formula  space group  case  method  result
rubidium antimonide (RbSb)  P21/c, #14  -  r2SCAN+rVV10  bulk modulus K 16 GPa
cubic Na3Sb  Fm-3m  +1% uniaxial strain along [001]  DFT (PBEsol)  strain-induced change in total energy 0.004 meV atom⁻¹; longitudinal stress in uniaxial tension (+) or compression (−) 0.088 GPa
NiAgSb2  P-3m1  -  r2SCAN meta-GGA  ρλ product along the least favorable axis 23.5 ×10⁻¹⁶ Ω m²
Sr-Pd-Sn compound Sr2PdSn6  Amm2, #38  -  r2SCAN meta-GGA  intensity reflection coefficient at 450 nm 51 %; intensity reflection coefficient at 550 nm 56 %; intensity reflection coefficient at 633 nm 59 %; intensity reflection coefficient at 650 nm 60 %
ordered Mg0.5Cd0.5Se  P-4m2, #115  -  r2SCAN+rVV10  electron DOS mass mde 0.17 m_e; CB effective density of states at 300 K 1.8e+18 cm⁻³; ΔE to next CB 1.60 eV; valence-band hole effective mass 0.97 m_e; density of states effective mass of holes 2.0 m_e; VB effective density of states at 300 K 7.1e+19 cm⁻³
BiCo2BP2O10  P21/m, #11  -  r2SCAN+U  elastic stiffness constant C46 26.9 GPa
SiAsSe3  R-3, #148  -  r2SCAN with spin–orbit coupling  magnitude of the valence-band spin splitting 0.00 meV; VB spin-splitting coefficient α 0.00 eV Å; spin splitting of the conduction band 0.00 meV; spin-splitting parameter α of the conduction band 0.00 eV Å
Cu2ZnSiS2Se2  Fmm2, #42  biaxially strained by -3% in the (001) plane  DFT (PBEsol)  wavenumber of the lowest-lying optical phonon at the Brillouin zone centre (negative if imaginary) 68.49 cm-1